Calculated properties

formula	symmetry	method	result
ZrNi2Si2	I4/mmm	DFT (PBEsol)	cell volume 134.1 Å³; number of formula units Z 2
HfZrTaO6	I4mm	DFT (PBEsol)	volume of the conventional unit cell 189.1 Å³; number of formula units Z 2
cubic BiInZr6	No. 200	PET-OMAD-S (machine-learned potential)	unit cell volume 174.6 Å³; number of formula units Z 1
cubic Sn4Ni4TiHf3	No. 215	DFT (PBEsol)	unit cell volume 215.7 Å³; number of atoms in the cell 12
WAl5	R32	DFT (PBEsol)	volume of the conventional unit cell (hexagonal axes, 18 atoms) 272.9 Å³
tetragonal Cd4SSeTe2	No. 111	PET-MAD-S 1.6 (machine-learned potential)	unit cell volume 248.1 Å³; number of formula units Z 1; volume per atom 31.01 Å³
rhombohedral In2SrP2	No. 166	DFT (r2SCAN)	unit cell volume (hexagonal axes) 396.8 Å³; number of atoms in the cell 15
orthorhombic AlGaSb2	No. 25	DFT (PBEsol)	unit cell volume 346.2 Å³; number of formula units Z 3
rhombohedral cesium hexafluoroosmate(V)	No. 166	DFT (PBEsol)	cell volume V (hexagonal axes, 24 atoms) 444.0 Å³
rhombohedral Nb3LaO6	No. 148	DFT (r2SCAN)	cell volume (hexagonal axes) 923.4 Å³; number of atoms in the cell 60
trigonal PtHfSe3Te	No. 156	optB88-vdW	unit-cell volume 154.7 Å³; number of atoms in the cell 6
tetragonal Ni2SmSi2	No. 139	DFT (r2SCAN)	unit cell volume 152.4 Å³; number of atoms in the cell 10
orthorhombic PdHf2Si	No. 38	DFT (PBE)	unit cell volume (8 atoms) 146.9 Å³
triclinic Ru2O2IBr3	No. 1	r2SCAN+rVV10	conventional cell volume (8 atoms) 172.2 Å³
monoclinic MgTl2F8	No. 12	r2SCAN+rVV10	volume of the unit cell 281.6 Å³; number of atoms in the cell 22
orthorhombic Nb2CrCN2	No. 71	PET-OMat-S (machine-learned potential)	unit cell volume (Z = 2) 127.3 Å³